{"formula": "Hf2Co2H", "sg": "Cmce", "xc": "PBEsol", "remark": "the magnetic order is undecided", "net magnetic moment μ [μ_B/atom]": 0.00}
{"formula": "BaTiRuO6", "sg": "P312", "xc": "r2SCAN", "net magnetic moment μ [μ_B/atom]": 0.00}
{"formula": "NaZn9Si2", "sg": "I41/amd", "xc": "r2SCAN", "net magnetic moment μ [μ_B/atom]": 0.00}
{"formula": "Sr10Nb5O14N5", "sg": "No. 12", "xc": "r2SCAN", "net magnetic moment μ [μ_B/atom]": 0.03}
{"formula": "thortveitite-type Co2As2O7", "case": "under an applied pressure of 10 GPa", "xc": "PBEsol+U+SOC", "net magnetic moment μ [μ_B/atom]": 0.54}
{"formula": "CrGaAl", "sg": "No. 131", "xc": "r2SCAN", "net magnetic moment μ [μ_B/atom]": 0.00}
{"formula": "FeIn4", "sg": "No. 229", "xc": "PBEsol+SOC", "net magnetic moment μ [μ_B/atom]": 0.36}
{"formula": "Pu2Co", "sg": "No. 189", "case": "+2.4% (0001) biaxial strain", "xc": "PBEsol", "net magnetic moment μ [μ_B/atom]": 3.47}
{"formula": "SrPtSe2", "sg": "No. 148", "xc": "r2SCAN", "net magnetic moment μ [μ_B/atom]": 0.00}
{"formula": "MgSbTe", "sg": "R3m", "xc": "r²SCAN+rVV10", "net magnetic moment μ [μ_B/atom]": 0.00}
{"formula": "Cu3TaNbO8", "sg": "No. 1", "xc": "r²SCAN+U", "net magnetic moment μ [μ_B/atom]": 0.00}
{"formula": "PuIn3", "sg": "No. 221", "xc": "HSE06", "net magnetic moment μ [μ_B/atom]": 0.00}
{"formula": "MgTiVO4", "sg": "No. 8", "xc": "EV93", "remark": "not the ground state", "net magnetic moment μ [μ_B/atom]": 0.34}
{"formula": "Rh2Au2Zn3", "sg": "No. 139", "xc": "r2SCAN", "net magnetic moment μ [μ_B/atom]": 0.00}
{"formula": "TlAuHfO5", "sg": "No. 1", "xc": "r2SCAN", "net magnetic moment μ [μ_B/atom]": 0.00}
{"formula": "NbS2", "sg": "No. 1", "xc": "r²SCAN+rVV10", "net magnetic moment μ [μ_B/atom]": 0.00}
{"formula": "Ta4Bi2P3", "sg": "P63/mmc", "xc": "r²SCAN+D4", "net magnetic moment μ [μ_B/atom]": 0.00}
{"formula": "AuTaWTe5", "sg": "No. 10", "xc": "r²SCAN+rVV10", "net magnetic moment μ [μ_B/atom]": 0.00}
{"formula": "SmGaSe2", "sg": "No. 6", "xc": "mBEEF", "net magnetic moment μ [μ_B/atom]": 1.35}
{"formula": "PbAsO2I", "sg": "No. 9", "xc": "HSE06+D3", "net magnetic moment μ [μ_B/atom]": 0.00}
{"formula": "V3PdAu2", "sg": "No. 12", "xc": "r2SCAN", "net magnetic moment μ [μ_B/atom]": 0.00}
{"formula": "CrTiF8", "sg": "No. 35", "xc": "r²SCAN+U+rVV10", "remark": "the magnetic order is undecided", "net magnetic moment μ [μ_B/atom]": 0.20}
{"formula": "AgCuBr4", "sg": "C2/c", "xc": "r²SCAN+rVV10", "net magnetic moment μ [μ_B/atom]": 0.00}
{"formula": "HgReO4", "sg": "No. 2", "xc": "r²SCAN+rVV10", "net magnetic moment μ [μ_B/atom]": 0.00}
{"formula": "MnAl2Ga", "sg": "P63/mmc", "case": "spins up-up-down-down", "xc": "MGGAC", "net magnetic moment μ [μ_B/atom]": 0.00}
{"formula": "zinc-blende CdSe", "sg": "F-43m", "xc": "HSE06+D3", "net magnetic moment μ [μ_B/atom]": 0.00}
{"formula": "LiSr2NH2", "sg": "No. 62", "xc": "r2SCAN", "net magnetic moment μ [μ_B/atom]": 0.00}
{"formula": "Bi2MnSe4", "sg": "No. 227", "xc": "r²SCAN+rVV10", "net magnetic moment μ [μ_B/atom]": 0.00}
{"formula": "Ba3NiTa2O9", "sg": "No. 164", "xc": "PBE", "remark": "in its own antiferromagnetic order", "net magnetic moment μ [μ_B/atom]": 0.00}
{"formula": "YMn2B2", "sg": "I4/mmm", "xc": "r2SCAN", "net magnetic moment μ [μ_B/atom]": 0.00}
{"formula": "Tl3MoF7", "sg": "No. 8", "xc": "r²SCAN+U", "net magnetic moment μ [μ_B/atom]": 0.18}
{"formula": "UO2(SeO3)", "sg": "No. 15", "xc": "r²SCAN+D4", "net magnetic moment μ [μ_B/atom]": 0.00}